DFT results

Fe₄CoPtSi₂ in P-4m2, tetragonal was studied in r²SCAN + spin-orbit coupling, where its magnetic anisotropy constant equals -0.86 MJ/m³, its magnetic anisotropy energy equals -0.10 meV per magnetic atom and its spin magnetisation equals 1.37 T.
Within r²SCAN + spin-orbit coupling, CoNiRh4Ga2 in P4/mmm is found to have an orbital moments (spins along c, Co) of 0.098 μB, an orbital moments (spins along c, Ni) of 0.079 μB, an orbital moments (spins along a, Co) of 0.100 μB and an orbital moments (spins along a, Ni) of 0.085 μB.
Within r²SCAN+rVV10, Cs₂NaTbCl₆ in Fm-3m, cubic is found to have a formation energy of -2.54 eV/atom.
Mobile holes (h⁺) in wurtzite AlP was studied in HSE06 + spin-orbit coupling, where its Seebeck coefficient at 900 K (doping 1e+18 per cm³) equals 699 μV/K, its Seebeck coefficient at 900 K (doping 1e+19 per cm³) equals 501 μV/K, its Seebeck coefficient at 900 K (doping 1e+20 per cm³) equals 307 μV/K and its Seebeck coefficient at 900 K (doping 1e+21 per cm³) equals 137 μV/K.
Within DFT-r2SCAN, Mg₂NiIr in Fm-3m, cubic (remark: metallic, and in good metals electrons carry most of the heat) is found to have a bulk over shear modulus of 2.01, a longitudinal sound speed of 4.94 km/s, a transverse sound speed of 2.70 km/s, a mean sound speed of 3.01 km/s, a Debye temperature of 370 K and a minimum lattice thermal conductivity of 0.98 W/(m K).
Within r²SCAN+rVV10, USe₂Cl in Cmcm, orthorhombic is found to have a field gradient Vzz (Se) of 9.39 ×10²¹ V/m², a field gradient's asymmetry (Se) of 0.02, a field gradient Vzz (Cl) of -5.99 ×10²¹ V/m², a field gradient's asymmetry (Cl) of 0.23, a quadrupole coupling size (Cl) of 11.8 MHz and a highest NQR line (Cl) of 5.97 MHz.
Within r²SCAN+rVV10 shifted to the HSE06 gap, CaIn₂Te₄ in I4/m, tetragonal is found to have a computed onset above band gap of 0.92 eV, an onset of direct absorption at 10 per μm of 2.69 eV, a direct absorption at 589 nm of 0.00 per μm and an efficiency of an ideal solar cell 0.5 μm thick by direct absorption of 6.7 %.
Within DFT-r2SCAN, SrIr₃Si₇ in R-3c, rhombohedral is found to have an elastic constant (C11) of 309 GPa, an elastic constant (C12) of 107 GPa, an elastic constant (C13) of 95.2 GPa, an elastic constant (C33) of 322 GPa, an elastic constant (C44) of 99.7 GPa and an elastic constant (C14) of -7.8 GPa.
YGe₂ in Cmcm, orthorhombic was studied in MACE-MPA-0 (machine-learned potential), where its volume equals 21.7 Å³/atom.
A disordered solid solution of La₀.₃₇₅Ca₀.₆₂₅VO₃ in Pnma, orthorhombic was studied in r²SCAN+U, where its volume equals 11.3 Å³/atom.
VSb(PO₄)₂ in P2₁/m, monoclinic was studied in r²SCAN+U, where its mean on site force constant (V) equals 312 N/m, its mean on site force constant (Sb) equals 230 N/m, its mean on site force constant (P) equals 980 N/m and its mean on site force constant (O) equals 335 N/m.
Within r²SCAN+rVV10 shifted to the HSE06 gap, LiCa₂NpSe₄ in P2/m, monoclinic is found to have a computed onset above band gap of 0.00 eV, an onset of direct absorption at 10 per μm of 2.62 eV, a direct absorption at 589 nm of 4.7 per μm and an efficiency of an ideal solar cell 0.5 μm thick by direct absorption of 32.9 %.
InGaAl₂Sb₃As in Cm, monoclinic was studied in BEEF-vdW, where its lowest optical phonon at the zone centre (negative if imaginary) equals 56.67 cm⁻¹.
Within MACE-MPA-0 (machine-learned potential), La₃NbO₇ in Cmcm, orthorhombic (+1.6% [010] uniaxial strain) is found to have an energy relative to the unstrained cell of 1.537 meV/atom and a uniaxial stress, positive in tension of 2.009 GPa.
Within r²SCAN+D3(BJ), C₃H₃BrN₂O₃ in P2₁/m, monoclinic (-0.5% (001) biaxial strain) is found to have a volume of 11.7 Å³/atom.
Within DFT-r2SCAN, Ca2GeSi in Amm2 is found to have a resistivity times mean free path along worst axis of 52.2 ×10⁻¹⁶ Ω m².
La4AuGe3 in Pmm2 was studied in DFT-r2SCAN, where its electrons per atom (filled shells, Ge 4s) equals 1.4, its band centre from the Fermi level (filled shells, Ge 4s) equals -8.21 eV, its electrons per atom (filled shells, Ge 4p) equals 2.9 and its band centre from the Fermi level (filled shells, Ge 4p) equals -2.06 eV.
Within HSE03, Y5CoHg4 in P4/mmm is found to have a density of states within about 0.2 eV of the Fermi level of 0.562 states/eV per atom, a spin polarisation near the Fermi level of 0.29 % and a largest spin moment on one atom of 1.805 μB.
RbKCl₂F₁₂ in R-3, rhombohedral (+1% (11-20) biaxial strain) was studied in DFT-HSE06, where its computed smallest direct gap equals 4.667 eV.
Within r²SCAN with HSE06 band edges, a Co_Mg center in wurtzite-stannite Cu₂MgSiS₄ is found to have a unpaired electrons (charge 0) of 3 and a unpaired electrons (charge -1) of 2.
Within DFT-r2SCAN, HgMoO₄ in P2/c, monoclinic is found to have a hole mass (harmonic mean over directions) of 1.074 m_e and a median energy of the optical transitions of 5.160 eV.
InAlSb₂ in P3m1, trigonal was studied in DFT-PBEsol, where its lowest optical phonon at the zone centre (negative if imaginary) equals 36.04 cm⁻¹, its mean lattice thermal conductivity at 300 K equals 11.74 W/(m K), its lattice thermal conductivity across the c axis at 300 K equals 12.66 W/(m K), its lattice thermal conductivity along the c axis at 300 K equals 9.912 W/(m K) and its mean lattice thermal conductivity at 300 K with a single isotope of each element equals 11.84 W/(m K).
Within r²SCAN+rVV10, MgSnTe2 in P3m1 is found to have a formation energy of -0.59 eV/atom.
Within GW (G₀W₀@r²SCAN), RbCr3O8 in C2/m is found to have a computed band gap of 2.79 eV.
Within DFT-r2SCAN, Y3IrIn3Ge2 in P-62m (remark: metallic, and in good metals electrons carry most of the heat) is found to have a bulk over shear modulus of 1.54, a longitudinal sound speed of 4.65 km/s, a transverse sound speed of 2.74 km/s, a mean sound speed of 3.04 km/s, a Debye temperature of 323 K and a minimum lattice thermal conductivity of 0.72 W/(m K).
ZrMnRh₄Zn₂ in P4/mmm, tetragonal was studied in DFT-r2SCAN, where its shear modulus equals 75.1 GPa, its Young's modulus equals 199 GPa, its Poisson ratio equals 0.32, its density equals 9.90 g/cm³, its hydrostatic bulk modulus equals 187 GPa and its universal anisotropy index equals 0.68.
Within r²SCAN+rVV10, CuBS₂(103)/CaCO₃(0001) is found to have a work of separation of 0.82 J/m², a shortest distance across of 1.45 Å and an interface dipole of 1.77 eV.
Within vdW-DF2, the YPdGa₂(010) surface in Cmcm, orthorhombic (5.0 Å slab) is found to have a work function of 3.15 eV.
MgMnZrS4 in Imma was studied in DFT-r2SCAN, where its volume equals 21.6 Å³/atom.
A Mgᵢ center in MgTa₂O₆ in Pbcn, orthorhombic (optimal growth conditions for forming the defect) was studied in r²SCAN with HSE06 band edges (remark: further charges may be stable), where its formation energy with Fermi level in mid gap equals -0.84 eV.
Within DFT-r2SCAN, the (100) surface of SmRh3B in Pm-3m (ending in SmRh over Rh2B and, on the other side, ending in Rh2B over SmRh) is found to have a mean surface energy of 2.13 J/m² and a mean tensile surface stress averaged over directions of 1.8 N/m.
C₁₁H₉NO₄ in P-1, triclinic was studied in r²SCAN+rVV10, where its computed band gap equals 2.34 eV.